Computed values

Task: estimate the PET-OMat-S (machine-learned potential) result for CoFeCl3I (space group No. 1).
Answer: unit cell volume (6 atoms) 196.6 Å³

Task: estimate the vdW-DF-cx result for Cu4AgRh (space group No. 216).
Answer: unit-cell volume (Z = 4) 306.5 Å³ and volume per atom 12.77 Å³

Task: estimate the DFT-PBEsol result for AuFe4Tb (space group No. 216).
Answer: unit cell volume 338.9 Å³ and number of atoms in the cell 24

Task: estimate the r2SCAN+D3(BJ) result for Sn2Zr2S7Se (space group P3m1).
Answer: conventional cell volume (12 atoms) 277.7 Å³ and volume per atom 23.14 Å³

Task: estimate the BLYP result for B2 RuV.
Answer: volume of the unit cell 28.25 Å³ and number of formula units Z 1

Task: estimate the DFT-HSE06 result for RbHSe (space group No. 11).
Answer: cell volume (Z = 2) 180.9 Å³

Task: estimate the DFT-r2SCAN result for SnAuLa (space group No. 216).
Answer: unit-cell volume 338.3 Å³ and number of atoms in the cell 12

Q: What does DFT-r2SCAN give for MoTi3C4 (space group No. 166)?
A: The volume of the unit cell (hexagonal axes, 48 atoms) is 484.8 Å³.